[r²SCAN shifted to the HSE06 gap] CDO-type zeolite SiO₂ (space group Cmcm): direct absorption edge (α = 1 μm⁻¹) = 9.01 eV, computed absorption onset relative to the band gap = 1.69 eV, direct absorption edge (α = 10 μm⁻¹) = 9.46 eV, optical absorption coefficient for vertical transitions at a wavelength of 589 nm = 0.00 per μm, ideal solar conversion efficiency of a 0.5 micron thick PV cell without phonon-assisted absorption = 0.0 %